{"compound": "SnMg2Cs3Cl9", "space_group": "#164", "method": "r²SCAN+rVV10", "energy separation ΔE to the next valence band [eV]": 1.24}
{"compound": "AuRbSe", "space_group": "#51", "method": "r²SCAN+rVV10", "energy separation ΔE to the next valence band [eV]": 0.22}
{"compound": "P2Se2O9", "space_group": "#9", "method": "r²SCAN", "energy separation ΔE to the next valence band [eV]": 0.21}
{"compound": "PdHoLaSe3", "space_group": "#11", "method": "r²SCAN", "energy separation ΔE to the next valence band [eV]": 0.29}
{"compound": "W2MgLi2O8", "space_group": "#2", "method": "r²SCAN", "energy separation ΔE to the next valence band [eV]": 0.23}
{"compound": "C2H10ClN2O2P", "space_group": "#4", "method": "r²SCAN+rVV10", "energy separation ΔE to the next valence band [eV]": 0.09}
{"compound": "RhCdHoO4", "space_group": "#74", "method": "r²SCAN", "energy separation ΔE to the next valence band [eV]": 0.02}
{"compound": "Ca5SeS4", "space_group": "#12", "method": "r²SCAN", "energy separation ΔE to the next valence band [eV]": 0.00}
{"compound": "C6H8N2O2S2", "space_group": "#14", "method": "r²SCAN+rVV10", "energy separation ΔE to the next valence band [eV]": 0.00}
{"compound": "RbCd2F5", "space_group": "Immm", "method": "r²SCAN", "energy separation ΔE to the next valence band [eV]": 0.14}
{"compound": "PbSrLi2Cl6", "space_group": "#146", "method": "r²SCAN+rVV10", "energy separation ΔE to the next valence band [eV]": 0.52}
{"compound": "TlNa2SbS4", "space_group": "#114", "method": "r²SCAN+rVV10", "energy separation ΔE to the next valence band [eV]": 0.00}
{"compound": "InRbO", "space_group": "#12", "method": "r²SCAN+rVV10", "energy separation ΔE to the next valence band [eV]": 0.75}
{"compound": "CsK2InCl6", "space_group": "R3", "method": "r²SCAN+rVV10", "energy separation ΔE to the next valence band [eV]": 0.01}
{"compound": "Na3SeF", "space_group": "Pm-3m", "method": "r²SCAN", "energy separation ΔE to the next valence band [eV]": 0.53}
{"compound": "SrLi2P2O7", "space_group": "#155", "method": "r²SCAN", "energy separation ΔE to the next valence band [eV]": 0.00}